First-principles data

MoMn2PtN (P4/mmm) by r2SCAN meta-GGA → distance between the nearest manganese and nitrogen atoms 1.99 angstrom, distance between the nearest molybdenum and nitrogen atoms 2.04 angstrom, distance between the nearest molybdenum and platinum atoms 2.81 angstrom
CdInAsS (R3m), Li on Cd's site by r2SCAN+rVV10 with HSE06 band edges → (0/-1) defect level above the top of the valence band 0.04 eV, (0/-1) defect level below the bottom of the conduction band 0.88 eV
Mg2Co5AlB2 (P4/mbm) by r2SCAN meta-GGA → average volume per atom 10.5 Å3/atom
Ti3SnN (Cmcm) by r2SCAN meta-GGA → average volume per atom 14.9 Å3/atom
IrB (iridium monoboride) (Cmcm) by r2SCAN meta-GGA → electron–phonon mass-enhancement parameter λ 0.14, Σλ_ν/λ for the three lowest phonon branches (ν = 1–3) 65 %, superconducting critical temperature Tc 0.00 K, anisotropic Tc 0.00 K, renormalized Sommerfeld coefficient γ0(1 + λep) 0.57 mJ/(K² mol of formula units), density of states at the Fermi level for both spins 0.11 per eV per atom
MgCu4ZnIn2 (P4/mmm) by r2SCAN meta-GGA → resistivity × MFP, worst axis 13.1 ×10⁻¹⁶ Ω m²
CuZnP2O7 (P21/c) by r2SCAN+U → average volume per atom 10.8 Å3/atom
W3Mo (Fm-3m) by r2SCAN meta-GGA → shear modulus μ 149 GPa, Young's modulus E 386 GPa, Poisson's coefficient ν 0.29, ρ 17 g cm⁻³, bulk modulus of elasticity 309 GPa, AU 0.08
BaTi3Nb4O17 (Cmcm) by r2SCAN meta-GGA → n-type DOS effective mass 4.5 mₑ, conduction band effective density of states Nc at 300 K 2.4e+20 cm⁻³, E_CB2 − E_CB1 0.00 eV, effective mass of holes 3.6 mₑ, hole DOS mass mdh 4.5 mₑ, effective density of states in the valence band at 300 K 2.4e+20 cm⁻³
Sr3Bi2Se6 (R-3m) by MACE-MPA-0+D3(BJ) (machine-learned potential) → lowest q = 0 optical phonon frequency ν_opt (minus sign if imaginary) 26.48 cm-1
double perovskite Cs2NaErCl6, Zr substituting for Er by r2SCAN+rVV10 with HSE06 band edges (remark: 4f levels left out) → (+1/0) defect level above the top of the valence band 4.13 eV, (+1/0) defect level below the bottom of the conduction band 2.58 eV, (0/-1) defect level above the top of the valence band 5.60 eV, (0/-1) defect level below the bottom of the conduction band 1.12 eV
Ge24S13Sb19Se44 glass by r2SCAN meta-GGA (remark: a learned potential made the glass) → zero-frequency dielectric constant 15.399
Ag6Se7Te87 glass by r2SCAN+rVV10 (remark: a learned potential made the glass; this method failed its lab check; its conductivities tend to be low) → thermal conductivity (Allen-Feldman, 100 K) 0.146 W/m·K, thermal conductivity (Allen-Feldman, 150 K) 0.151 W/m·K, thermal conductivity (Allen-Feldman, 200 K) 0.153 W/m·K, thermal conductivity (Allen-Feldman, 250 K) 0.154 W/m·K, thermal conductivity (Allen-Feldman, 400 K) 0.155 W/m·K, thermal conductivity (Allen-Feldman, 500 K) 0.155 W/m·K
Ca2PdF6 (Cmce) by r2SCAN meta-GGA → convex hull distance ΔE_hull 10 meV atom⁻¹, cohesion energy 4.80 eV atom⁻¹, ρ 4.12 g cm⁻³
Ba2ZnBiAs (P21/m), holes by HSE06 with spin–orbit coupling → Seebeck coefficient S at T = 300 K and doping concentration 1e+18 cm⁻³ 308 μV/K, Seebeck coefficient S at T = 300 K and doping concentration 1e+19 cm⁻³ 139 μV/K, Seebeck coefficient S at T = 300 K and doping concentration 1e+20 cm⁻³ 51 μV/K
ullmannite-type IrSbSe(110) surface, outermost layer Se, subsurface Ir2SbSe by r2SCAN meta-GGA → occupied surface-state level above the bulk VBM 0.73 eV, unoccupied surface-state depth (Ec − Ess) 0.64 eV, mean in-plane tensile surface stress 0.7 N/m
U2Mo3Si4(010) surface (P2_1/c), outermost layer UMo, subsurface Si by r2SCAN meta-GGA → mean in-plane tensile surface stress 2.1 N/m
Cr3RhN (Pm-3m) by r2SCAN meta-GGA → absorption cross section per unit volume of a small sphere in water from 400 to 700 nm 15 μm²/μm³, absorption cross section per unit volume of a small sphere in water from 700 to 1350 nm 4.6 μm²/μm³
MgV2O6 (magnesium metavanadate) (Amm2) by r2SCAN meta-GGA → elastic tensor component C11 216 GPa, elastic tensor component C12 30.2 GPa, elastic tensor component C13 24.3 GPa, elastic tensor component C22 137 GPa, elastic tensor component C23 51.2 GPa, elastic tensor component C33 79.8 GPa
TiSn7O16 (Immm), F substituting for O, 8l Wyckoff site, x = 0, y = 0.19, z = 0.12 by r2SCAN with HSE06 band edges (remark: further charges may be stable) → ZPL position for hole capture by a center of charge 0 2.75 eV, relaxation energy for hole capture in charge state 0 0.81 eV, average phonon energy for hole capture in charge state 0 76 meV, lower bound to the Huang-Rhys S factor for hole capture at a centre in charge state 0 10.6, classical hole capture barrier from the configuration coordinate diagram (initial charge 0) 1.17 eV, emission peak energy for radiative hole capture in charge state 0 1.95 eV
layered hexagonal aluminum nitride by DD-r2SCANH → calculated bandgap 5.69 eV [experiment: AlN (phase not stated): band gap = 6.2 eV (extrapolated to 0 K, Varshni fit)]
Fe4CoPt3 (P4/mmm), on the lattice of Fe4CoNi3 by r2SCAN meta-GGA → electronic density of states near the Fermi level (within about 0.2 eV) 0.620 states/eV per atom, DOS spin polarization near EF -54.75 %, maximum atom-resolved spin moment 2.947 μ_B
P63/mmc Ta4AlC3(0001) on P63/mmc WS2(0001) by r2SCAN+rVV10 with HSE06 band edges (remark: this method failed a lab check: a barrier's change between two metals on one substrate) → electron barrier height 0.531 eV, hole barrier height 0.973 eV
VW2 (I4/mmm) by r2SCAN meta-GGA → elastic tensor component C11 476 GPa, elastic tensor component C12 178 GPa, elastic tensor component C13 184 GPa, elastic tensor component C33 478 GPa, elastic tensor component C44 91.9 GPa, elastic tensor component C66 95.1 GPa